{"formula": "antifluorite Be2C", "xc": "derived from first-order quasi-harmonic phonons in HSE06 (with r²SCAN's k-mesh correction)", "adiabatic-to-isothermal elastic relaxation strength at 300 K with the HSE06 hybrid functional [parts per thousand]": 7.90}